Calculated properties

Formula; Space group; Case; Method; Remark; Result; experiment
Na₃SmBr₆; R3̄; Br vacancy (VBr); r2SCAN+rVV10 with HSE06 band edges; 4f levels left out; "E(+/0) - E_VBM 4.33 eV; E_CBM - E(+/0) 1.26 eV; E(0/−) - E_VBM 5.12 eV; E_CBM - E(0/−) 0.47 eV"; -
NaC2O2; P21/c; K substituting for Na, 1 in 8; vdW-DF-cx; doubtful: it includes the strain energy of another functional's geometry; substitution energy E_sub -0.12 eV; -
CsLi₂Sb; Pmmn; -; r2SCAN+rVV10 shifted to the HSE06 gap; -; "n(0) 2.46; ε∞ 6.07; refractive index at a wavelength of 589 nm 3.05; long-wavelength Δn 0.050; birefringence at 589 nm 0.382; threshold energy for direct absorption of 1 per micrometer 2.03 eV"; -
GdMgGa; P6̄2m; -; r2SCAN; -; "d ln μ/d ln V of the magnetic moment μ 0.04; modulus of hydrostatic compression 61.7 GPa"; -
C14H13N3OS; P-1; -; r2SCAN+rVV10; -; "elastic constant C11 20.5 GPa; elastic constant C12 12.6 GPa; elastic constant C13 8.5 GPa; elastic constant C22 18.1 GPa; elastic constant C23 8.5 GPa; elastic constant C33 23.8 GPa"; -
zircon-type ScVO4; I41/amd; Mg on Sc's site, in the growth that favours it most; r2SCAN with HSE06 band edges; -; defect formation enthalpy with the Fermi energy at midgap 1.06 eV; -
Fe₃Cu₃Sb₂As; P6̄; -; r2SCAN+rVV10; not the ground state; ΔHf 0.24 eV/atom; -
FeRuPt₆; C2/m; -; HSE06; -; theoretical Eg 0.00 eV; -
Sr₄Zn₃Sb₈; I4̄2m; -; r2SCAN+rVV10; -; "C_abs/V of a small sphere in water (400–700 nm) 18 μm²/μm³; C_abs/V of a small sphere in water (700–1350 nm) 5.7 μm²/μm³"; -
LuF₃; Pm3̄m; -; r2SCAN; -; ΔHf -4.31 eV/atom; LuF3 (Pnma): formation enthalpy = -1701 kJ/mol (298 K)
fergusonite LaNbO4; C2/c; +2% biaxial strain in the (010) plane, other dimensions held; r2SCAN+D3(BJ)-ATM; -; "⟨ε∞⟩ 4.326; mean long-wavelength refractive index 2.080"; unstrained LaNbO4 (C2/c): refractive index = 2.087 (at 589 nm, least principal value)
Ti₅Fe₆Al; Immm; -; r2SCAN; -; "plasma frequency ωp 3.29 eV; rms Fermi velocity ⟨v_F²⟩^(1/2) 4.60 ×10⁵ m/s; product of resistivity and mean free path 21.4 ×10⁻¹⁶ Ω m²; minimum plasma frequency 2.90 eV; maximum Drude plasma frequency 3.61 eV; ρλ along the most favorable axis 17.8 ×10⁻¹⁶ Ω m²"; -